First-principles data

* CuTe3 (Im-3m): G0W0 from r2SCAN inelastic lifetime τ of 2 eV electrons in the G0W0 approximation 8.5 fs, λ_IMFP of electrons at an energy of 2 eV (G0W0) 11.1 nm, λ_IMFP of electrons at an energy of 5 eV (G0W0) 3.7 nm, τh at 2 eV (G₀W₀) 3.3 fs, inelastic mean free path (IMFP) of 2 eV holes from G₀W₀ 0.6 nm
* Rh3Cu2Ag2 (Amm2): PBEsol near-Fermi-level density of states (DOS, window half-width ≈ 0.4 eV) 0.959 states/eV per atom, spin polarisation in the vicinity of the Fermi level -3.72 %, maximum atom-resolved spin moment 0.249 Bohr magnetons, relative energy E_rel (reference: Cmcm ordering) -11.44 meV per atom
* Ta3B2S (P6_3/mmc, No. 194): r2SCAN ρλ along the worst axis 20.4 ×10⁻¹⁶ Ω m²
* IrYSi2 (Immm, No. 71): r2SCAN average net Bader charge per Y atom 1.74 e, average net Bader charge per Ir atom -2.18 e, average net Bader charge per Si atom 0.22 e